{"compound": "hexagonal SnZr₃", "space_group": "P6₃/mmc", "method": "r2SCAN meta-GGA", "density ρ [g/cm^3]": 7.297, "mean nearest-neighbour (NN) spacing [Å]": 3.136, "unit-cell parameter a [Å]": 6.312, "lattice constant c [Å]": 5.176, "average nearest-neighbor distance at the 12-coordinate Zr site [Å]": 3.162}
{"compound": "monoclinic La₇O₁₆", "space_group": "C2/m", "method": "r2SCAN meta-GGA", "density ρ [g/cm^3]": 5.93, "decomposition energy (negative if stable) [meV per atom]": 62, "E_coh [eV atom⁻¹]": 5.98}
{"compound": "4H-ZnS", "space_group": "P63mc", "method": "r2SCAN meta-GGA", "density ρ [g/cm^3]": 4.13, "decomposition energy (negative if stable) [meV per atom]": -599, "E_coh [eV atom⁻¹]": 3.18, "lab value": "ZnS (phase not stated): density 4100 kg/m³ (Ag-activated scintillator), cohesive energy 602 kJ/mol (heats of formation)"}
{"compound": "tetragonal Cs₄PoRb₄", "space_group": "I4/m", "method": "r2SCAN meta-GGA", "density ρ [g/cm^3]": 2.20, "E_coh [eV atom⁻¹]": 1.21}
{"compound": "MgCoNi2C", "space_group": "P4/mmm", "method": "r2SCAN meta-GGA", "density ρ [g/cm^3]": 6.49}
{"compound": "monoclinic As₄CrMg₅", "space_group": "P2₁/m", "method": "r2SCAN+rVV10", "density ρ [g/cm^3]": 3.81, "decomposition energy (negative if stable) [meV per atom]": 87, "E_coh [eV atom⁻¹]": 3.12, "DOS(E_F) [per eV per atom]": 0.15}
{"compound": "amorphous Ti₀.₅₇Si₀.₂₉Ta₀.₁₄O₂.₀₇", "method": "r2SCAN+rVV10", "remark": "a learned potential made the glass", "density ρ [g/cm^3]": 3.94}
{"compound": "α-Pt₁₂Si₅", "method": "r2SCAN meta-GGA", "density ρ [g/cm^3]": 16.35, "decomposition energy (negative if stable) [meV per atom]": 92, "E_coh [eV atom⁻¹]": 5.99, "DOS(E_F) [per eV per atom]": 0.31, "lab value": "density 16.83 g/cm³ (α, high-temperature, Pt12Si5 type)"}
{"compound": "tetragonal Hf₂N", "space_group": "P4₂/mnm", "method": "r2SCAN meta-GGA", "density ρ [g/cm^3]": 13.37, "mean nearest-neighbour (NN) spacing [Å]": 2.226, "unit-cell parameter a [Å]": 5.327, "lattice constant c [Å]": 3.248, "average nearest-neighbor distance at the 3-coordinate Hf site [Å]": 2.234}
{"compound": "Cu2Fe3Ti(PO4)6", "space_group": "P1", "method": "r2SCAN+U", "density ρ [g/cm^3]": 3.52}
{"compound": "orthorhombic Li₅O₉P₂V", "space_group": "Ibam", "method": "r2SCAN+U", "density ρ [g/cm^3]": 2.92}
{"compound": "triclinic GeNbO₆Sc", "space_group": "P1̄", "method": "r2SCAN meta-GGA", "density ρ [g/cm^3]": 5.19, "decomposition energy (negative if stable) [meV per atom]": 40, "E_coh [eV atom⁻¹]": 6.29}
{"compound": "amorphous Si78B12Al10 oxynitride with 16% N", "method": "r2SCAN+rVV10", "remark": "a learned potential made the glass", "density ρ [g/cm^3]": 2.381, "elastic modulus [GPa]": 86.794, "mean cationic coordination number ⟨CN⟩": 3.852, "mean nearest-neighbour bond distance [Å]": 1.633, "ΔE_form [eV atom⁻¹]": -2.562}
{"compound": "rhombohedral AlCrO₃", "space_group": "R3c", "method": "r2SCAN meta-GGA", "density ρ [g/cm^3]": 4.63, "decomposition energy (negative if stable) [meV per atom]": 25, "E_coh [eV atom⁻¹]": 5.97}
{"compound": "cubic As₆FeNi", "space_group": "Pn3̄", "method": "r2SCAN meta-GGA", "density ρ [g/cm^3]": 6.70, "decomposition energy (negative if stable) [meV per atom]": -47, "E_coh [eV atom⁻¹]": 3.53, "DOS(E_F) [per eV per atom]": 0.01}
{"compound": "hexagonal Hf₂N₄V", "space_group": "P6₃/mmc", "method": "r2SCAN meta-GGA", "density ρ [g/cm^3]": 9.50, "decomposition energy (negative if stable) [meV per atom]": 68, "DOS(E_F) [per eV per atom]": 0.51}
{"compound": "tetragonal AlCo₆Ge", "space_group": "P4/mmm", "method": "DFT (PBEsol)", "density ρ [g/cm^3]": 8.55, "decomposition energy (negative if stable) [meV per atom]": 76, "DOS(E_F) [per eV per atom]": 1.19}
{"compound": "amorphous Sb25As23Ge12Se40", "method": "r2SCAN+rVV10", "remark": "a learned potential made the glass", "density ρ [g/cm^3]": 4.98}
{"compound": "tetragonal Cd₂GeS₄", "space_group": "I4̄2m", "method": "r2SCAN+rVV10", "density ρ [g/cm^3]": 4.08, "decomposition energy (negative if stable) [meV per atom]": 6, "E_coh [eV atom⁻¹]": 3.34}
{"compound": "orthorhombic La₃SbSi", "space_group": "Pnma", "method": "r2SCAN+rVV10", "density ρ [g/cm^3]": 5.80, "decomposition energy (negative if stable) [meV per atom]": 45, "E_coh [eV atom⁻¹]": 5.03, "DOS(E_F) [per eV per atom]": 0.66}
{"compound": "orthorhombic CaI₅La", "space_group": "Cmcm", "method": "r2SCAN+rVV10", "density ρ [g/cm^3]": 4.72, "decomposition energy (negative if stable) [meV per atom]": 32, "E_coh [eV atom⁻¹]": 3.73}
{"compound": "orthorhombic Co₃FeMn₄", "space_group": "Immm", "method": "r2SCAN meta-GGA", "density ρ [g/cm^3]": 7.76, "decomposition energy (negative if stable) [meV per atom]": 58, "E_coh [eV atom⁻¹]": 4.14, "DOS(E_F) [per eV per atom]": 0.25}
{"compound": "Ba5Hf4S13", "space_group": "I4/mmm", "method": "r2SCAN+rVV10", "density ρ [g/cm^3]": 5.39, "decomposition energy (negative if stable) [meV per atom]": 14, "E_coh [eV atom⁻¹]": 5.72}
{"compound": "orthorhombic Cs₂S₂", "space_group": "Immm", "method": "r2SCAN+rVV10", "density ρ [g/cm^3]": 3.30, "decomposition energy (negative if stable) [meV per atom]": 12, "E_coh [eV atom⁻¹]": 3.08, "lab value": "density 3.83 g/cm³"}